Zr8Ta in I4/mmm by DFT (r2SCAN) => Drude plasma frequency 5.08 eV, √⟨v_F²⟩ 4.01 ×10⁵ m/s, ρλ 8.10 ×10⁻¹⁶ Ω m², ωp,min 4.99 eV, largest intraband plasma frequency 5.25 eV, ρ0λ along the best axis 7.51 ×10⁻¹⁶ Ω m²
IrSe2F in C2/m by DFT (r2SCAN) => rms vibrational amplitude of Ir in the a direction at 298 K 0.068 Å, b-axis RMS displacement of Ir at 298 K 0.082 Å, rms displacement of Ir along c at 298 K 0.067 Å, rms vibrational amplitude of Se in the a direction at 298 K 0.079 Å, b-axis RMS displacement of Se at 298 K 0.093 Å, rms displacement of Se along c at 298 K 0.079 Å
TaB3 in C2/m, at the lattice parameters of VB3 by hybrid DFT (HSE06) => calculated band gap 0.00 eV
C6H6CdN4 in P-1 by r2SCAN+rVV10 => average electron effective mass 8.60 m_0
CeNI in P4/nmm by r2SCAN+rVV10 => ΔE_hull 0.0 meV per atom, atomisation energy per atom 5.33 eV atom⁻¹, volumetric mass density 6.36 g/cc, formation energy with SOC -1.792 eV atom⁻¹
orthorhombic InGaN2(110) [wurtzite (10-10)] with a rutile RuO2(101) overlayer by r2SCAN+rVV10 (remark: this method failed a lab check: work of separation) => ideal work of separation 1.29 J/m2
SrPt4B in P6/mmm by DFT (r2SCAN) => ρ × λ (worst axis) 20.3 ×10⁻¹⁶ Ω m²
Zn2P2Se6 in R-3, T = 300 K by r2SCAN+rVV10 => frequency at 50% cumulative lattice thermal conductivity for 100 nm grains 36 cm⁻¹, frequency at 90% cumulative lattice thermal conductivity for 100 nm grains 139 cm⁻¹
74.9HfO2-22.6ZrO2-2.6Ta2O5 glass (mol%) by r2SCAN with HSE06's shift (remark: a learned potential made the glass) => calculated Eg (Tauc) 5.220 eV, index of refraction (n) for 633 nm light 2.119
AgCrTe2 in R3m by r2SCAN+rVV10 => magnetization M 0.00 μ_B/atom
Hf3Al in Cmcm by DFT (r2SCAN) => shear modulus μ 61 GPa, Young's modulus E 155 GPa
La2Rh3CuGe4 in P-4m2 by DFT (r2SCAN) => La 5d contribution to N(EF) in states per eV per La atom 0.75, La 4f contribution to N(EF) in states per eV per La atom 0.092, Rh 4d contribution to N(EF) in states per eV per Rh atom 0.65, Cu 3d contribution to N(EF) in states per eV per Cu atom 0.16, Ge 4s contribution to N(EF) in states per eV per Ge atom 0.043, Ge 4p contribution to N(EF) in states per eV per Ge atom 0.48
bixbyite In2O3 in Ia-3, La at the In position (La_In), 24d site (0.28, 0, 0.25) by DD-RSH-CAM => charge-state transition level (0/+) referenced to the VBM 1.24 eV, donor ionization energy (0/+) 2.46 eV
pyrochlore Tb2Sn2O7, T = 600 K by DFT (r2SCAN) => cubic anharmonicity of the forces at classical thermal amplitudes as a percentage of the harmonic term 19, percentage share of four-phonon interactions in the scattering of heat-conducting phonons 21, off-diagonal contribution to lattice thermal conductivity in percent 31
TmN (100) surface in Fm-3m, terminated by TmN over TmN, from the bulk band edges by DFT (r2SCAN) (remark: 4f levels left out) => E_vac − E_CBM 3.02 eV
Ru2AlP in P4/mmm by DFT-PBEsol => E_f -0.62 eV atom⁻¹
NaAuO2 in Cmcm, uniaxial strain ∥ [010]: +1% by DFT (r2SCAN) => calculated minimum direct band gap 1.964 eV
Hg3CdTe4 in Pmn2_1 by r2SCAN with spin–orbit coupling (remark: The undoped crystal's own electrons and holes change the coefficient by 10 μV/K or more up to 10¹⁹ per cm³ at 300 K, up to 10¹⁹ at 600 K and up to 10²⁰ at 900 K, and the second set's often at heavier doping and lower temperature too. Those values, of which some even have their sign reversed, hang on the gap, and on giving electrons and holes the same relaxation time. r2SCAN can close a real gap) => Seebeck tensor component Scc at 300 K without doping -98 μV K⁻¹, Seebeck tensor component Scc at 600 K without doping -87 μV K⁻¹, Seebeck tensor component Scc at 900 K without doping -81 μV K⁻¹
MnPS3 in P-31m by r2SCAN+rVV10 => principal component of the electric field gradient at the sulfur site 17.6 ×10²¹ V/m², ηQ(S) 0.08, magnitude of the S quadrupole coupling constant 29.5 MHz, position of the highest-frequency peak in the sulfur NQR spectrum 14.8 MHz
ZnMgSe2 in Pmc2_1 by DFT-PBEsol => V/N 24.3 Å³ per atom
Nb2WCN2 in Amm2, +4.5% shear strain between [010] and [001] by hybrid DFT (HSE06) => electronic density of states near the Fermi level (within about 0.2 eV) 0.083 states/eV per atom, E_strained − E_unstrained 15.58 meV per atom, stress in shear 10.37 GPa
TiGa2Sn2 in Pmmn by DFT (r2SCAN) => V/N 21.2 Å³ per atom
Rb2CaPaSe4 in P2/m by r2SCAN+rVV10 => average electron effective mass 6.70 m_0
AgCd2AlS4 in I-42m, T = 300 K by DFT (r2SCAN) => lattice thermal conductivity κL in the a direction 2.2 W m⁻¹ K⁻¹, κph ∥ b 2.2 W m⁻¹ K⁻¹, κL along c 2.1 W m⁻¹ K⁻¹
LaYbZn2 in Fm-3m by DFT (r2SCAN) => Drude plasma frequency 4.01 eV, √⟨v_F²⟩ 4.31 ×10⁵ m/s, ρλ 14.1 ×10⁻¹⁶ Ω m²
FeGe(OH)6 in P1 by B3LYP (remark: in the model cell's axes, which needn't be the real crystal's) => elastic stiffness c11 138 GPa, elastic stiffness c12 35.4 GPa, elastic stiffness c13 38.8 GPa, elastic stiffness c33 152 GPa, elastic stiffness c44 38.1 GPa, elastic stiffness c66 39.2 GPa
La2NiSnO6 in R-3 by r2SCAN+U => magnitude of the O quadrupole coupling constant 3.42 MHz, position of the highest-frequency peak in the oxygen NQR spectrum 1.01 MHz
Y6InSe3S2 in C2/m by DFT (r2SCAN) => magnitude of the S quadrupole coupling constant 1.27 MHz, position of the highest-frequency peak in the sulfur NQR spectrum 0.723 MHz
MoIr2Ge3 in Pmc2_1 by DFT (r2SCAN) => electronic density of states N(EF) with SO coupling 0.71 per eV per atom
LaMgCu2Zn in I-4m2 by DFT (r2SCAN) (remark: metallic, and in good metals electrons carry most of the heat) => bulk/shear modulus ratio 3.36, longitudinal elastic wave velocity (vl) 3.97 km/s, transverse acoustic velocity 1.83 km/s, average sound velocity 2.06 km/s, ΘD 229 K, glass limit of κ_lat 0.59 W m⁻¹ K⁻¹
PbLaCuS3 in Pnma by DFT (r2SCAN) => E_f -1.34 eV atom⁻¹
MgAg4Al in Amm2 by DFT (r2SCAN) => Drude plasma frequency 7.77 eV, √⟨v_F²⟩ 11.9 ×10⁵ m/s, ρλ 10.1 ×10⁻¹⁶ Ω m², ωp,min 7.42 eV, largest intraband plasma frequency 8.38 eV, ρ0λ along the best axis 9.17 ×10⁻¹⁶ Ω m²